Simulation summary

formula, symmetry, system, functional, remark, result, experiment
PbSnS2, R-3m, -, HSE06@PBE, "doubtful: the step to a band edge, which was taken from another method's bands, may not hold here", theoretical energy band gap 0.00 eV, PbSnS2 (Pnma): optical gap = 1.05 eV
Ba₂CoSbO₆, P6₃mc, -, r2SCAN+U, -, density 6.68 g/cc, -
Ni₃Fe, I4/mmm, +0.75% uniaxial deformation along [110], PBE, -, avg. transverse strain εT -0.208 %, -
LiZrSn, P6₃/mmc, -, r2SCAN, -, net magnetization 0.00 μB per atom, -